Computed values

We ran r2SCAN+D3(BJ) on STeTi (#156) and found that its cell volume is 210.2 Å³ and its number of formula units Z is 3.

When ScAsSSe3 (P1) is calculated with optB88-vdW, the cell volume (Z = 1) is 156.3 Å³.

When NaRa4B3N6 (Im-3m) is calculated with r2SCAN, the cell volume (28 atoms) is 533.7 Å³.

When AgF3Na2 (#164) is calculated with PET-MAD-S 1.6+D3(BJ) (machine-learned potential), the cell volume (Z = 1) is 76.00 Å³ and the volume per atom is 12.67 Å³.

We ran r2SCAN on MgAgAs-type AuLuSn and found that its cell volume is 289.0 Å³ and its number of atoms in the cell is 12.

When Nb7NiZr (#44) is calculated with PBEsol, the cell volume (Z = 2) is 309.6 Å³ and the volume per atom is 17.20 Å³.

When GeHf2O8Sn (#59) is calculated with PBEsol, the cell volume (24 atoms) is 278.6 Å³.

We ran LDA on AgCuSn (#139) and found that its cell volume is 209.4 Å³ and its number of formula units Z is 4.

When NNb3O6 (#44) is calculated with r2SCAN, the cell volume is 272.4 Å³ and the number of formula units Z is 2.

We ran r2SCAN+rVV10 on Bi2Ca2S3Te2 (#164) and found that its cell volume (Z = 1) is 252.0 Å³ and its volume per atom is 28.00 Å³.

When Cl4IK3 (#164) is calculated with r2SCAN, the cell volume is 281.1 Å³ and the number of atoms in the cell is 8.

We ran LDA on GeMoSi (#107) and found that its cell volume is 82.75 Å³ and its number of atoms in the cell is 6.

We ran PBEsol on TiV2W (#225) and found that its cell volume is 229.0 Å³ and its number of formula units Z is 4.

We ran LDA on Au3Hf2Rh (#99) and found that its cell volume is 102.0 Å³, its number of atoms in the cell is 6 and its volume per atom is 17.00 Å³.

We ran r2SCAN+rVV10 on BaGaLuO4 (#62) and found that its cell volume is 464.8 Å³ and its number of formula units Z is 4.

We ran r2SCAN on Sn2(AsO4)(PO4)(OH)2·2H2O (#2) and found that its cell volume (Z = 2) is 496.3 Å³.

We ran r2SCAN on B4NiTi (#65) and found that its cell volume is 196.2 Å³ and its number of formula units Z is 4.

We ran r2SCAN+rVV10 on Ta9C8O2 (R-3m) and found that its cell volume (hexagonal axes) is 641.8 Å³ and its number of atoms in the cell is 57.

We ran PBEsol on Cl5LiPbSn (#1) and found that its cell volume is 222.9 Å³, its number of atoms in the cell is 8 and its volume per atom is 27.86 Å³.

We ran PBEsol on KAgH2O2 (Pm) and found that its cell volume is 78.41 Å³ and its number of atoms in the cell is 6.

We ran HISS on Br4Cs2I2Te (#139) and found that its cell volume is 737.2 Å³ and its number of formula units Z is 2.

When GaKS4Sn (#82) is calculated with BEEF-vdW, the cell volume is 416.7 Å³ and the number of formula units Z is 2.

We ran r2SCAN+rVV10 on In2Sb2TeZn (#156) and found that its cell volume (6 atoms) is 195.8 Å³ and its volume per atom is 32.63 Å³.

When NbO4Pb2 (#139) is calculated with MACE-MPA-0 (machine-learned potential), the cell volume is 221.3 Å³ and the number of atoms in the cell is 14.